At the DFT-PBEsol level, zircon-type CrCaO4 shows a unit cell volume (24 atoms) of 324.8 Å³.